DFT results

| Compound | Space group | Method | Result |
|---|---|---|---|
| Rb2CaBr4 | I4/mmm | rMS-RPBEl | volume of the unit cell (14 atoms) 615.1 Å³ |
| monoclinic Cu2In2Te3S | C2 | BEEF-vdW | unit cell volume (16 atoms) 470.6 Å³ |
| fcc Ir | Fm-3m | GFN1-xTB (tight binding) | unit-cell volume (4 atoms) 61.03 Å³ |
| monoclinic ZrPt2S2Se4 | Cm | r²SCAN+D3(BJ) | unit cell volume (18 atoms) 393.5 Å³; volume per atom 21.86 Å³ |